Computed values

Sr₂Bi₂O₇ [Imma] was studied in DFT (r2SCAN), where its electron polaron coupling constant α equals 1.49, its E_b (electron polaron) equals 70 meV, its polaron-renormalized electron effective mass equals 0.40 m0 and its mean polar LO phonon energy equals 46 meV. NiBi₂ [C2/m] was studied in DFT (r2SCAN), where its absorptive part of the interband relative permittivity at 3 eV equals 18 and its absorptive part of the interband relative permittivity at 5 eV equals 7.7. Within DFT (r2SCAN), ordered Zr₀.₅Ti₀.₅V₂ [I-4m2] is found to have a real relative permittivity (n² − k²) at 633 nm of 1.1 and an optical dielectric constant (imaginary part, 633 nm) of 34. Within DFT (r2SCAN), Nb₂MnPd [I4/mmm] (remark: the magnetic order is undecided) is found to have a magnetic moment of 0.0 Bohr magnetons per atom. NaTlCaBr₄ [Imma] was studied in hybrid DFT (HSE06), where its calculated smallest direct band-gap energy E_g,dir equals 4.81 eV, its calculated E_g (with SOC) equals 4.34 eV and its calculated spin-orbit-corrected direct band-gap energy equals 4.51 eV. Within r2SCANh, Cu2Mn3Te4 [I-42m] is found to have a heat of formation of -0.5 eV/atom. RbAg₂PSeS₃ [Cm] was studied in DFT (r2SCAN), where its energy above hull (E_hull) equals 6 meV atom⁻¹, its energy of cohesion equals 3.22 eV/atom and its volumetric mass density equals 4.36 g/cm³. TiMo₃ [Fm-3m] was studied in MS0, where its heat of formation equals -0.1 eV/atom. Within hybrid DFT (HSE06), Mg on Er's site in TbErAg2Se4 [Cmm2] (remark: 4f levels left out) is found to have an acceptor ionization energy (−/0) of 0.02 eV and a charge-state transition level (−/0) under the CBM of 1.80 eV. Within hybrid DFT (HSE06), Zn₃Se₂Te [Imm2] is found to have a min. optical phonon freq. at Γ (imag. as negative) of 61.64 cm-1. Al₄ZrGeO₁₀ [Amm2] was studied in DFT (r2SCAN), where its cell volume per atom equals 10 Å³/atom. Within DFT (r2SCAN), FePd4 [I4/m] is found to have a reflectivity (450 nm) of 66 %, a reflectivity (550 nm) of 69 %, a reflectivity (633 nm) of 71 % and a reflectivity (650 nm) of 71 %. Within DFT (PBEsol), LiZn2ScO4 [I-42m] is found to have a calculated band gap E_g of 2.6 eV. A neutral C interstitial in Y2PdAg [P4/mmm] (32-atom cell) was studied in r2SCAN+SOC, where its average DOS within approximately ±0.4 eV of the Fermi level equals 0.631 states/eV per atom. A random solid solution of Zn₀.₃₇₅Cu₀.₆₂₅WO₄ [P2/c] was studied in hybrid DFT (HSE06) (remark: The cell didn't keep the structure that is given, since it was strained by 5%, so its values are those of a distorted form), where its calculated band gap E_g equals 3.3 eV. Within DFT (r2SCAN), Ba₂Ag₁₂Sb₇ [P-3] is found to have a total DOS at the Fermi energy calculated with SOC of 0.34 per eV per atom. Within r2SCAN+rVV10, amorphous zinc silicon tungsten tin oxide (Si/(Zn+Si+W+Sn) = 0.3, W/(Zn+Si+W+Sn) = 0.2, Sn/(Zn+Si+W+Sn) = 0.15) (remark: a learned potential made the glass) is found to have a specific mass of 4.82 g/cm³. Within DFT (r2SCAN), CaPtGa₂Al [Imm2] is found to have an absorptive part of the interband relative permittivity at 3 eV of 11 and an absorptive part of the interband relative permittivity at 5 eV of 6.5. KCu₄As₂ [R-3m] was studied in DFT (r2SCAN), where its partial DOS of Cu 3d states at E_F per eV and Cu atom equals 0.17, its partial DOS of As 4s states at E_F per eV and As atom equals 0.018 and its partial DOS of As 4p states at E_F per eV and As atom equals 0.53. Within r2SCAN+U, SnWF₆ [C2/c] is found to have an average partial charge on tin by Bader partitioning of 1.69 e, an average partial charge on tungsten by Bader partitioning of 2.75 e and an average partial charge on fluorine by Bader partitioning of -0.74 e. HfZr3Ge2C2 [P3m1] was studied in DFT (r2SCAN), where its real relative permittivity (n² − k²) at 633 nm equals 3.5 and its optical dielectric constant (imaginary part, 633 nm) equals 21. Neutral silver on the tin site (4-fold site) in ordered BaAg₂Sn₁.₅Ge₀.₅ [P-4m2] (30-site supercell, all Δμ = 0 relative to the elemental phases) was studied in DFT (PBEsol), where its formation energy equals 0.8 eV. Within DFT (r2SCAN), Eu₂Au₆Al₃ [R-3c] is found to have a cell volume per atom of 20 Å³/atom. Within r2SCAN+rVV10, the LiAgCl₄(100) surface [C2/c] is found to have a valence band maximum below the vacuum level of 8.0 eV. Holes in AgBSe2 [C2/c] was studied in HSE06 + spin-orbit coupling, where its maximum power factor per unit relaxation time (PF/τ) at room temperature equals 11 ×10¹⁰ W/(m K² s), its maximum power factor per unit relaxation time (PF/τ) at 600 K equals 28 ×10¹⁰ W/(m K² s) and its maximum power factor per unit relaxation time (PF/τ) at 900 K equals 43 ×10¹⁰ W/(m K² s). Within rigid-ion Morse (force field), ordered Ni₂Sn₀.₅Si₀.₅O₄ [F-43m] is found to have a cell volume per atom of 11 Å³/atom. Bi₃O₂Se₃ [I4/mmm] was studied in r2SCAN + spin-orbit coupling (remark: The undoped crystal's own electrons and holes change the coefficient by 10 μV/K or more up to 10¹⁹ per cm³ at 300 K, up to 10²⁰ at 600 K and up to 10²⁰ at 900 K, and the second set's often at heavier doping and lower temperature too. Those values, of which some even have their sign reversed, hang on the gap, and on giving electrons and holes the same relaxation time. r2SCAN usually makes a gap too narrow), where its intrinsic Seebeck coefficient along the a axis at room temperature equals -247 uV/K, its intrinsic Seebeck coefficient along the a axis at 600 K equals -143 uV/K and its intrinsic Seebeck coefficient along the a axis at 900 K equals -106 uV/K. A selenium vacancy in Cu₂HfSe₃ [C2/m] (Wyckoff position 4i (0.42, 0, 0.65)) was studied in r2SCAN with HSE06 band edges, where its zero-phonon line for hole capture in charge state +1 equals 0.95 eV, its relaxation energy E_rel (hole capture, initial charge +1) equals 0.40 eV, its mean phonon energy of the q → q + 1 hole-capture transition with q = +1 equals 15 meV, its Huang–Rhys factor S (lower bound, hole capture, q = +1) equals 26.0, its classical activation barrier to radiationless hole capture at a centre of charge +1 equals 0.20 eV and its emission peak energy for radiative hole capture in charge state +1 equals 0.56 eV. hexagonal Ba₃YIr₂O₉ was studied in DFT (r2SCAN), where its logarithmic derivative of the magnetic moment with respect to volume equals 1.55 and its K equals 133 GPa. Within hybrid DFT (HSE06), PtCu₅ [Cmmm] (external pressure of 5 GPa) is found to have an average DOS within approximately ±0.2 eV of the Fermi level of 0.208 states/eV per atom. La2Pd3PtGa4 [P-4m2] was studied in DFT (r2SCAN), where its partial DOS of La 5d states at E_F per eV and La atom equals 0.92, its partial DOS of La 4f states at E_F per eV and La atom equals 0.10, its partial DOS of Pd 4d states at E_F per eV and Pd atom equals 0.24, its partial DOS of Pt 5d states at E_F per eV and Pt atom equals 0.39, its partial DOS of Ga 4s states at E_F per eV and Ga atom equals 0.055 and its partial DOS of Ga 4p states at E_F per eV and Ga atom equals 0.66. Within r2SCAN+rVV10, P-4m2 CdZnTe2(100) [zincblende (110)] on F-43m InSb(110) is found to have a reversible work per unit area to separate the interface into two free surfaces of 0.93 J m⁻², a distance between the closest film and substrate atoms of 2.62 Å and an interface dipole barrier of 0.18 eV.